Crystal & Symmetry & Case & Method & Transition level ε(2+/0) measured from the VBM [eV] & Transition level ε(0/-) measured from the VBM [eV] & Transition level ε(-/2-) measured from the VBM [eV] \\
\hline
monoclinic HfO2 & P21/c & Si on Hf's site next to a vacancy of O & r²SCAN & 3.25 & 3.70 & 4.45 \\